First-principles data

crystal  symmetry  functional  N(EF) [per eV per atom]
Sr₂Pd₄Zn₃Sn  P-4m2, tetragonal  r²SCAN  0.40
Hf₃ZnO  Cmcm, orthorhombic  r²SCAN  0.51
YScRuIn  P4mm, tetragonal  r²SCAN  0.39
Hf₃Co₈Ni  R3m, rhombohedral  r²SCAN  0.80
Rh6Zn5Sb  Immm  r²SCAN  0.30
Ta₂Pd₈Ga  Immm, orthorhombic  r²SCAN  0.33
BaPt₂Zn₉  I4₁/amd, tetragonal  r²SCAN  0.47
Ag₄SO₄  I-42m, tetragonal  r²SCAN  0.021
Y5Cu2Au3Al15  I4mm  r²SCAN  0.23
La₃CuAu  Cmcm, orthorhombic  r²SCAN  0.86
La₄IrTeS₂  P2/m, monoclinic  r2SCAN+rVV10  0.63
Hf2RhPd5  Pbam  r²SCAN  0.42